Na2Mg(SO4)2·4H2O [P21/c] was studied in DFT (r2SCAN), where its energy above the convex hull equals 0.0 meV per atom, its atomization energy per atom equals 4.08 eV/atom and its mass density equals 2.27 g/cm^3. Experiment gives Na2Mg(SO4)2·4H2O (P21/c) a density of 2.25 g/cm³ (bloedite).

Within hybrid DFT (HSE06), Tl2VBr5Cl [I4mm] is found to have a magnitude of the largest V magnetic moment within atomic spheres of 0.97 Bohr magnetons.

Ca2FeRhSn4 [Amm2] was studied in DFT (r2SCAN), where its Drude plasma energy ħΩ_p equals 3.62 eV, its square root of the mean-square Fermi velocity equals 5.73 ×10⁵ m/s, its λ × ρ_0 equals 23.0 ×10⁻¹⁶ Ω m², its smallest intraband plasma frequency equals 3.21 eV, its ω_p,max equals 3.90 eV and its product of bulk resistivity and mean free path (ρ_0λ) along the optimal axis equals 19.6 ×10⁻¹⁶ Ω m².

Within DFT (r2SCAN), the (001) surface of GaTaO4 [C2/m] (ending in O over O and GaO) is found to have an occupied surface-state energy relative to the VBM of 0.10 eV and a mean of the two principal surface stresses (tension positive) of 3.7 N/m.